DFT results

We ran r²SCAN on Nb2SrO6 (Pmc2_1, no. 26) and found that its energy above competing phases is 39 meV/atom.
We ran r²SCAN on VFeCuS4 (P-42c, no. 112) and found that its energy above competing phases is 77 meV/atom.
When Ca2BiF (P21/c) is calculated with r2SCAN+rVV10, the energy above competing phases is 18 meV/atom.
We ran r2SCAN+rVV10 on Ra2P2S6 (P-1, no. 2) and found that its energy above competing phases is -63 meV/atom.
When SrAuSi (P-6m2) is calculated with r²SCAN, the energy above competing phases is 20 meV/atom and the states at Fermi level is 0.50 per eV per atom.
We ran r²SCAN on Zr4YSi3 (Cmcm, no. 63) and found that its energy above competing phases is 44 meV/atom and its states at Fermi level is 0.42 per eV per atom.
We ran r²SCAN on Co9Y2Li3O18 (C2/m, no. 12) and found that its energy above competing phases is 6 meV/atom.
When Rh6ZrSi4 (P-6m2, no. 187) is calculated with r²SCAN, the energy above competing phases is -25 meV/atom and the states at Fermi level is 0.34 per eV per atom.